Simulation summary

With r²SCAN+DMFT at 600 K with no U on the anions, paramagnetic, from the conductivity under 0.5 eV, we obtain for Ni3In2SbO8 (R-3m) (double counting: following, bands: r2scan, kelvin: 600, wavelength: 5000) a plasma energy ħω_p from σ1(ω) below 0.5 eV in dynamical mean-field theory of 2.66 eV.